Simulation summary

With r²SCAN, we obtain for Mg2Zn3Ge [R-3m] a colour CIELAB (L*) of 89, a colour CIELAB (a*) of 0.00, a colour CIELAB (b*) of 3 and a colour CIELAB (C*) of 3.
With r²SCAN, we obtain for SrPdTeO6 [P312] (temp. 600 K) a median speed (heat carriers along the best direction) of 2.2 km/s and a median lifetime (heat carriers along the best direction) of 5.6 ps.
Calculations on neutral Au on the Sc site (Au_Sc) in ScRhAu2 [P4/mmm] (periodic cell with 32 atoms) with GGA-PBEsol yield a density of states within about 0.4 eV of the Fermi level of 0.297 states/eV per atom.
With r²SCAN, we obtain for HfPd2Au6 [C2/m] an electrons per atom (filled shells, Hf 5d) of 2.9, a band centre from the Fermi level (filled shells, Hf 5d) of -3.72 eV, an electrons per atom (filled shells, Pd 4d) of 9.3, a band centre from the Fermi level (filled shells, Pd 4d) of -2.98 eV, an electrons per atom (filled shells, Au 5d) of 9.7 and a band centre from the Fermi level (filled shells, Au 5d) of -4.72 eV.
Calculations on a holmium substitutional on copper in Cu2O3 [Fdd2, no. 43] with r2SCAN with HSE06 band edges yield a unpaired electrons outside 4f shells (charge +1) of 1 and a unpaired electrons outside 4f shells (charge 0) of 0.00.
With r²SCAN, we obtain for YScAs [I4/mmm] a site moments (Y) of 0.22 μB and a site moments (Sc) of 0.53 μB.
Calculations on Sc2MgInN [P4/mmm] with r²SCAN yield a field gradient Vzz (Sc) of -7.14 ×10²¹ V/m², a field gradient's asymmetry (Sc) of 0.25, a quadrupole coupling size (Sc) of 38.0 MHz, a highest NQR line (Sc) of 8.09 MHz, a field gradient Vzz (Mg) of -2.26 ×10²¹ V/m² and a field gradient's asymmetry (Mg) of 0.00.
Calculations on Rb2MgCdAs2 [P-4m2] with r2SCAN+rVV10 yield a calculated least direct gap of 1.00 eV.
Calculations on ErAu2In [Fm-3m] with r²SCAN yield a mean Bader basin volume (Er) of 14.8 Å³, a mean Bader basin volume (Au) of 24.2 Å³ and a mean Bader basin volume (In) of 18.7 Å³.
Calculations on MnTiF6 [Fm-3m] (under biaxial strain of -1% in the (111) plane) with DD-r2SCANH yield a net moment of 0.62 μB per atom.
Experimentally, HgIn2S4 (spinel, Fd-3m) has a density of 5.79 g/cm³. Calculations on HgIn2S4 [I-4] with GGA-PBEsol yield a density of 5.246 g/cm³, a mean distance to the nearest neighbour of 2.486 Å, a lattice constant a of 5.647 Å, a lattice constant c of 11.09 Å and a mean distance from the S site to its 3 nearest neighbours of 2.502 Å.
Calculations on ZnNiMnF6 [P-31c] with HSE yield a calculated least direct gap of 4.74 eV.
Calculations on YFe2B2 [I4/mmm] with r²SCAN yield a states at the Fermi level per eV per atom of its element (Y 4d) of 0.24, a states at the Fermi level per eV per atom of its element (Fe 3d) of 0.50 and a states at the Fermi level per eV per atom of its element (B 2p) of 0.15.
Calculations on MnIr3 [C2/m] with r²SCAN yield a largest spin moment within a sphere of 3.60 μB.
Calculations on FrAgF5 [C2/m] (under biaxial strain of +2% in the (010) plane) with PET-MAD-S 1.6 (machine-learned potential) yield a volume of 19.0 Å³ per atom.
Calculations on ZnNiCr4Se8 [F-43m] with HSE yield an electronic permittivity of 9.91, a refractive index of 3.15, a birefringence of 0.000, a reflectance below the gap of 0.268 and an electronic polarisability of 51.2 Å³ per formula unit.